Simulation summary

## trigonal VTa₅CN₅ (P3m1)
PBEsol+DMFT results
electronic heat capacity coefficient γ: 6.78 mJ/(mol K²)

## B2 PdSc
r²SCAN results
electron phonon coupling lambda: 0.35
three lowest branches share of lambda: 69 %
superconducting temperature: 0.00 K
superconducting temperature anisotropic: 0.00 K
Sommerfeld coefficient with phonon enhancement: 3.8 mJ/(K² mol of formula units)
states of both spins at Fermi level: 0.60 per eV per atom
experimental value: Sommerfeld coefficient 3.68 mJ/(mol K²) (CsCl type)

## tetragonal Ga₂Ru₃Ta (P4/mmm)
r²SCAN results
energy above hull: 66 meV/atom
cohesive energy: 5.92 eV/atom
states at Fermi level: 0.29 per eV per atom
unenhanced Sommerfeld coefficient: 4.02 mJ/(mol K²)
density: 12.08 g/cm³
formation energy with spin-orbit coupling: -0.498 eV/atom

## orthorhombic Ni₃Tl₂Se₄ (Fmmm)
r²SCAN results
isochoric heat capacity (50 K): 102.6 J/(mol K)
isochoric heat capacity (100 K): 160.2 J/(mol K)
isochoric heat capacity (200 K): 201.6 J/(mol K)
isochoric heat capacity (298 K): 213.3 J/(mol K)
isochoric heat capacity (600 K): 221.4 J/(mol K)
isochoric heat capacity (1000 K): 223.2 J/(mol K)

## orthorhombic Ir₂Fe₃Y₂B₄ (Fmmm)
r²SCAN results
energy above hull: 95 meV/atom
cohesive energy: 6.06 eV/atom
states at Fermi level: 0.48 per eV per atom
unenhanced Sommerfeld coefficient: 12.4 mJ/(mol K²)
density: 8.95 g/cm³
formation energy with spin-orbit coupling: -0.488 eV/atom

## amorphous Fe65B17P13Zr5
r²SCAN results
remark: a learned potential made the glass
vibrational entropy at 300 K: 3.05 k_B per atom
zero-point energy: 49.3 meV/atom

## orthorhombic InCo₂Pr (Pmma)
r²SCAN results
energy above hull: 89 meV/atom
states at Fermi level: 0.51 per eV per atom
unenhanced Sommerfeld coefficient: 4.84 mJ/(mol K²)
density: 7.88 g/cm³
net moment without 4f moments: 3.7 μB per formula unit

## hexagonal In₂Rh₃Ba (P6/mmm)
r²SCAN results
energy above hull: 10 meV/atom
cohesive energy: 4.29 eV/atom
states at Fermi level: 0.52 per eV per atom
unenhanced Sommerfeld coefficient: 7.32 mJ/(mol K²)
density: 8.90 g/cm³

## tetragonal AlTlSe₂ (I4/mcm)
r2SCAN+rVV10 results
isochoric heat capacity (50 K): 45.6 J/(mol K)
isochoric heat capacity (100 K): 68.0 J/(mol K)
isochoric heat capacity (200 K): 86.8 J/(mol K)
isochoric heat capacity (298 K): 93.2 J/(mol K)
isochoric heat capacity (600 K): 98.0 J/(mol K)
isochoric heat capacity (1000 K): 99.2 J/(mol K)

## orthorhombic SnAg₂Sr₃ (Cmmm)
r²SCAN results
energy above hull: 98 meV/atom
cohesive energy: 2.82 eV/atom
states at Fermi level: 0.34 per eV per atom
unenhanced Sommerfeld coefficient: 4.80 mJ/(mol K²)
density: 5.36 g/cm³
formation energy with spin-orbit coupling: -0.421 eV/atom

## cubic NbZrBa₂O₆ (Fm3̄m)
r²SCAN results
energy above hull: 19 meV/atom
cohesive energy: 6.66 eV/atom
states at Fermi level: 0.23 per eV per atom
unenhanced Sommerfeld coefficient: 5.3 mJ/(mol K²)
density: 6.44 g/cm³

## orthorhombic VLiPO (Pmma)
PBEsol+DMFT results
electronic heat capacity coefficient γ: 17.172 mJ/(mol K²)